First-principles data

r2SCAN+rVV10 run on C18H20CuN6O8 in P-1 finished: volume of the unit cell (53 atoms) = 463.2 Å³, volume per atom = 8.740 Å³
PBE+D3(BJ) run on ZnSnN2 in P-6m2 finished: volume of the unit cell = 59.08 Å³, number of atoms in the cell = 4, volume per atom = 14.77 Å³
SevenNet-l3i5 (machine-learned potential) run on ReBaO3 in P63/mmc, hexagonal (remark: doubtful: it relaxed to a cell whose proportions differ from the given one's by over 8%) finished: volume of the unit cell = 155.2 Å³, number of formula units Z = 2
DFT-PBEsol run on GaSc2F9 in P-3m1, trigonal finished: volume of the unit cell (12 atoms) = 183.1 Å³